Computed values

## La2CoAgN (#123)
DFT-r2SCAN results
Im ε_inter at ħω = 0.5 eV: 33
Im ε_inter at ħω = 0.75 eV: 28
Im ε_inter at ħω = 1 eV: 29
Im ε_inter at ħω = 1.25 eV: 26
Im ε_inter at ħω = 1.5 eV: 18
Im ε_inter at ħω = 2 eV: 16

## MgHfPt6 (P4/mmm)
DFT-r2SCAN results
Im ε_inter at ħω = 3 eV: 23
Im ε_inter at ħω = 5 eV: 9.9

## Hf2AuC (P63/mmc)
DFT-r2SCAN results
Im ε_inter at ħω = 3 eV: 12
Im ε_inter at ħω = 5 eV: 6.9

## VRh2Pt (Amm2)
DFT-r2SCAN results
Im ε_inter at ħω = 0.5 eV: 80
Im ε_inter at ħω = 0.75 eV: 54
Im ε_inter at ħω = 1 eV: 45
Im ε_inter at ħω = 1.25 eV: 49
Im ε_inter at ħω = 1.5 eV: 59
Im ε_inter at ħω = 2 eV: 64

## YAu2Zn3 (#12)
DFT-r2SCAN results
Im ε_inter at ħω = 0.5 eV: 82
Im ε_inter at ħω = 0.75 eV: 63
Im ε_inter at ħω = 1 eV: 45
Im ε_inter at ħω = 1.25 eV: 38
Im ε_inter at ħω = 1.5 eV: 31
Im ε_inter at ħω = 2 eV: 15

## YNi6Ga4 (#187)
DFT-r2SCAN results
Im ε_inter at ħω = 0.5 eV: 64
Im ε_inter at ħω = 0.75 eV: 48
Im ε_inter at ħω = 1 eV: 42
Im ε_inter at ħω = 1.25 eV: 34
Im ε_inter at ħω = 1.5 eV: 25
Im ε_inter at ħω = 2 eV: 17

## BaNiAuGa2 (#129)
DFT-r2SCAN results
Im ε_inter at ħω = 3 eV: 7.9
Im ε_inter at ħω = 5 eV: 5.6

## CaY2Au3In3 (#38)
DFT-r2SCAN results
Im ε_inter at ħω = 0.5 eV: 21
Im ε_inter at ħω = 0.75 eV: 14
Im ε_inter at ħω = 1 eV: 32
Im ε_inter at ħω = 1.25 eV: 42
Im ε_inter at ħω = 1.5 eV: 32
Im ε_inter at ħω = 2 eV: 22

## LiEu2 (#139)
DFT-r2SCAN results
Im ε_inter at ħω = 3 eV: 4.5
Im ε_inter at ħω = 5 eV: 1.9

## Y2Zn2Se (#166)
DFT-r2SCAN results
Im ε_inter at ħω = 3 eV: 7.3
Im ε_inter at ħω = 5 eV: 6.0

## Ta5Nb4Rh (#123)
DFT-r2SCAN results
Im ε_inter at ħω = 0.5 eV: 109
Im ε_inter at ħω = 0.75 eV: 57
Im ε_inter at ħω = 1 eV: 42
Im ε_inter at ħω = 1.25 eV: 39
Im ε_inter at ħω = 1.5 eV: 26
Im ε_inter at ħω = 2 eV: 17

## MgIrSb (Pnma)
DFT-r2SCAN results
Im ε_inter at ħω = 3 eV: 11
Im ε_inter at ħω = 5 eV: 8.1